DFT results

[r2SCAN meta-GGA] Ti3Nb3Au2 (R32): unit cell volume (hexagonal axes, 24 atoms) = 409.4 Å³
[PET-OMat-S (machine-learned potential)] Sn2PtPd2 (Cmc2_1): unit cell volume (20 atoms) = 363.4 Å³
[r2SCAN meta-GGA] Ca3Ba2Si2N6 (P-1): cell volume V (Z = 2) = 419.4 Å³
[MACE-MPA-0 (machine-learned potential)] PbBi2CuO6 (R3): unit cell volume (hexagonal axes, 60 atoms) = 877.5 Å³, volume per atom = 14.62 Å³
[RPBE] B2 MnPd: cell volume (2 atoms) = 31.17 Å³, volume per atom = 15.58 Å³
[PBE+D3(BJ)] β-hafnium nitride bromide: unit cell volume (hexagonal axes, 18 atoms) = 327.6 Å³
[r2SCAN+D3(BJ)] ScCuTe2 (P-421m): unit cell volume = 196.6 Å³, number of formula units Z = 2, volume per atom = 24.57 Å³
[WC] Ti (Fm-3m): volume of the conventional unit cell = 66.95 Å³, number of atoms in the cell = 4
[r2SCAN meta-GGA] Al3GaFe4 (Pmmm): cell volume V = 102.2 Å³, number of atoms in the cell = 8
[DFT (PBE)] VCr4CuS8 (F-43m) (remark: not the ground state): volume of the unit cell (Z = 4) = 988.7 Å³
[DFT (PBEsol)] Hg4Cd4TeS7 (P1): conventional cell volume = 419.0 Å³, number of formula units Z = 1
[r2SCAN meta-GGA] MnMo (Cmme): unit cell volume (8 atoms) = 121.1 Å³
[HSE06 hybrid DFT] AgAuS4 (P2/c): conventional cell volume (12 atoms) = 256.4 Å³, volume per atom = 21.37 Å³
[r2SCAN meta-GGA] B2 LaMg (Pm-3m): cell volume V = 62.97 Å³, number of atoms in the cell = 2
[DFT (PBEsol)] silver aluminum sulfide (AgAlS2) (R-3m): cell volume (hexagonal axes, 12 atoms) = 231.1 Å³, volume per atom = 19.26 Å³
[r2SCAN meta-GGA] InAuTi4N2 (P-6m2): cell volume V (Z = 1) = 110.6 Å³
[EAM (force field)] Al2Ag3Co2 (P-1) (remark: doubtful: it relaxed to a cell whose proportions differ from the given one's by over 8%): unit cell volume (Z = 1) = 106.7 Å³
[PET-OMAD-S (machine-learned potential)] AgPt6Mg (Fm-3m): unit cell volume (Z = 4) = 483.4 Å³, volume per atom = 15.11 Å³
[r2SCAN+rVV10] Bi3AsS6 (Cmc2_1): volume of the unit cell (40 atoms) = 1022 Å³
[DFT (PBE)] InV2C (P6_3/mmc): cell volume (Z = 2) = 107.5 Å³, volume per atom = 13.43 Å³
[r2SCAN meta-GGA] Co2LiS2 (P-4m2): unit cell volume (5 atoms) = 81.55 Å³
[r2SCAN meta-GGA] GaIn5Zn2Sr2 (Amm2): unit cell volume = 498.7 Å³, number of atoms in the cell = 20, volume per atom = 24.94 Å³
[r2SCAN meta-GGA] P2S8 (P1): volume of the unit cell (10 atoms) = 262.8 Å³
[DFT (PBEsol)] FeAgI4 (I-4) (remark: not the ground state): cell volume (12 atoms) = 441.3 Å³
[DFT-LDA] In2Ga3NAs4 (R3m): volume of the unit cell (hexagonal axes) = 651.4 Å³, number of atoms in the cell = 30
[r2SCAN+U] Cd7MgCu16O32 (I-4): cell volume V (112 atoms) = 1179 Å³
[DFT-LDA] TlScGeBr6 (P312): unit cell volume = 276.3 Å³, number of formula units Z = 1
[PET-OMat-S (machine-learned potential)] Al6Ga2Co (P-62m): unit cell volume = 144.2 Å³, number of formula units Z = 1
[MACE-MPA-0 (machine-learned potential)] MgZn2In2Se6 (P1): volume of the conventional unit cell (Z = 1) = 302.4 Å³
[GFN1-xTB (tight binding)] SiSn (Pm-3m): unit-cell volume = 34.40 Å³, number of atoms in the cell = 2
[r2SCAN meta-GGA] BaGe4O9 (P-6c2): conventional cell volume (28 atoms) = 397.0 Å³
[DFT-LDA] TiZr2Si3O12 (P2): unit cell volume (18 atoms) = 271.8 Å³